Calculated properties

With r2SCAN+U+rVV10, we obtain for TlAuVCl6 (P1) a size of the spin moment per vanadium atom with spin-orbit interaction included of 1.03 μB and a total spin moment (SOC included) of 1.00 μB per formula unit. Calculations on K2ZnCoF6 (P4/mmm) with r2SCAN+U yield a density-of-states mass of conduction electrons of 31 mₑ, a CB effective density of states at 300 K of 4.4e+21 cm⁻³, an energy separation to the next conduction band of the same spin of 0.28 eV, a valence-band hole effective mass of 18 mₑ, a density-of-states mass m_d* for holes of 16 mₑ and a N_v at 300 K of 1.7e+21 cm⁻³. With DFT-r2SCAN, we obtain for SrMg2In3 (Cmcm) an orbital-resolved DOS at E_F for Sr 4d (eV⁻¹ per Sr atom) of 0.41, an orbital-resolved DOS at E_F for In 5s (eV⁻¹ per In atom) of 0.049 and an orbital-resolved DOS at E_F for In 5p (eV⁻¹ per In atom) of 0.40. With r2SCAN shifted to the HSE06 gap, we obtain for Ca2OsIO6 (C2/m) a computed absorption edge offset above E_g of 0.19 eV, a lowest photon energy with direct absorption coefficient α_dir ≥ 10 μm⁻¹ of 1.85 eV, a direct absorption coefficient at 589 nm of 18 per μm and an ideal PCE at 0.5 μm absorber thickness (direct transitions only) of 24.2 %. With DFT-r2SCAN, we obtain for YScCr2B8 (P2/m) a NN B–B separation of 1.70 angstrom, a Cr–B nearest-neighbor distance of 2.24 angstrom, a Sc–B nearest-neighbor distance of 2.55 angstrom and an Y–B nearest-neighbor distance of 2.59 angstrom. Calculations on Cr(SO4)2 (C2/m) with r2SCAN+U+rVV10 yield an absolute value of the nuclear quadrupole coupling constant of sulfur of 8.70 MHz and a highest nuclear quadrupole resonance frequency of sulfur of 4.35 MHz. With r2SCAN with HSE06 band edges, we obtain for crystalline WZr on an a-HfO2 substrate (remark: a learned potential made the glass; doubtful) a hole barrier height of 4.375 eV. With r2SCAN+rVV10, we obtain for InGaAlSb3 (Imm2) a ΔE(VB1–VB2) of 0.00 eV. Calculations on TmFe6Ga6 (Immm) with DFT-r2SCAN yield an orbital-resolved DOS at E_F for Tm 5d (eV⁻¹ per Tm atom) of 0.36, an orbital-resolved DOS at E_F for Fe 3d (eV⁻¹ per Fe atom) of 0.47, an orbital-resolved DOS at E_F for Ga 4s (eV⁻¹ per Ga atom) of 0.024 and an orbital-resolved DOS at E_F for Ga 4p (eV⁻¹ per Ga atom) of 0.26. Calculations on NaLiTlSb (F-43m) with DFT-r2SCAN yield a conduction-band effective mass of 0.19 mₑ. With DFT-r2SCAN, we obtain for the neutral V_Fe defect in Fe4CoAl2 (R-3m) (Wyckoff 6c, x = 0, y = 0, z = 0.43, iron-rich) an energy of formation of 1.20 eV. With DFT-r2SCAN, we obtain for Ti10Ge3As3 (P-62m) a plasma frequency of 2.39 eV, a root-mean-square Fermi velocity of 2.32 ×10⁵ m/s, a ρ_0λ product of 21.8 ×10⁻¹⁶ Ω m², an ω_p,min of 1.65 eV, a maximum Drude plasma frequency of 3.42 eV and a ρλ product along the best axis of 11.8 ×10⁻¹⁶ Ω m². With r2SCAN with HSE06 band edges, we obtain for the Ge_Y defect in Y4GeO8 (Pnma) (8d site (0.1, 0.01, 0.53), growth conditions most favorable to the defect) an E_f(q = +1, E_F = E_VBM) of -1.23 eV, an E_f(q = 0, E_F = E_VBM) of 1.96 eV and an E_f(q = -1, E_F = E_VBM) of 4.79 eV. Calculations on the V_Ge defect in MgGeN2 (I-42d) (at the chemical potentials of the host's decomposition phases) with r2SCAN with HSE06 band edges yield a formation energy with the Fermi level at midgap of 7.56 eV. Calculations on the (001) surface of Hf6Ge11 (P1) with DFT-r2SCAN yield a surface energy per unit area of 1.40 J m-2. With r2SCAN + SOC, we obtain for n-type carriers in YCl3 (C2/m) a thermopower at 300 K for a doping level of 1e+18 cm⁻³ of -634 μV/K, a thermopower at 300 K for a doping level of 1e+19 cm⁻³ of -438 μV/K, a thermopower at 300 K for a doping level of 1e+20 cm⁻³ of -252 μV/K and a thermopower at 300 K for a doping level of 1e+21 cm⁻³ of -96 μV/K. Calculations on Ti3Zn3N (Fd-3m) with DFT-r2SCAN (remark: metallic, and in good metals electrons carry most of the heat) yield a Pugh's ratio B/G of 1.51, a longitudinal elastic wave velocity (v_l) of 6.70 km s⁻¹, a sound velocity v_T (shear mode) of 3.97 km s⁻¹, a mean sound speed of 4.40 km s⁻¹, a θ_D of 554 K and a minimum lattice contribution to the thermal conductivity of 1.5 W/(m·K). Calculations on Y3Ir3In2Sn (Amm2) with DFT-r2SCAN yield an electronic density of states at the Fermi level N(E_F) of 0.64 per eV per atom. Calculations on ZnGa4As4S (R3m) with SCAN0 yield a computed VBM–CBM gap of 2.24 eV. With r2SCAN+rVV10, we obtain for hcp Sc a magnetic moment of 0.68 μ_B/atom. With r2SCAN+rVV10, we obtain for V2O5 (C2/m) a modulus of elasticity in shear of 30 GPa and an elastic modulus of 77 GPa. Calculations on Zn3BeS4 (I-42m) with DFT-r2SCAN yield a percent expansion of the a axis for 1% volume expansion of 0.33 and a linear strain along c (%) per 1% increase in volume of 0.33. Calculations on Ta2Nb5Ru (Pbam) with DFT-r2SCAN yield an interband imaginary permittivity ε″ at 0.5 eV of 79, an interband imaginary permittivity ε″ at 0.75 eV of 55, an interband imaginary permittivity ε″ at 1 eV of 39, an interband imaginary permittivity ε″ at 1.25 eV of 31, an interband imaginary permittivity ε″ at 1.5 eV of 25 and an interband imaginary permittivity ε″ at 2 eV of 24. Calculations on CsKZrF6 (P312) ((10-10) plane strained biaxially by -1.5%) with DFT-r2SCAN (remark: without LO-TO splitting) yield a highest-frequency Γ mode without LO–TO splitting of 568 cm⁻¹.